DFT results

With r2SCAN with HSE06 band edges, we obtain for the point defect C_O in monoclinic hafnium molybdate in C2/c, no. 15 (at (0.15, 0.16, 0.94), Wyckoff 8f, defect E_form minimized over allowed chemical potentials) (remark: further charges may be stable) a defect formation energy at the valence band maximum (q = +4) of -4.24 eV, a defect formation energy at the valence band maximum (q = +3) of -1.98 eV, a defect formation energy at the valence band maximum (q = +2) of 0.59 eV, a defect formation energy at the valence band maximum (q = +1) of 3.50 eV and a defect formation energy at the valence band maximum (q = 0) of 6.92 eV.